PBEsol+DMFT gives hexagonal CrMoTa2N4 (P-6m2) an electronic heat capacity coefficient γ of 13.224 mJ/(mol K²).